1. FrCsAu6Se4 [C2/m], +2.4% biaxial strain in the (010) plane: HSE largest Se–ligand distance in the first coordination shell 2.444 Å, ε_⊥ (normal to the (010) plane) -2.467 %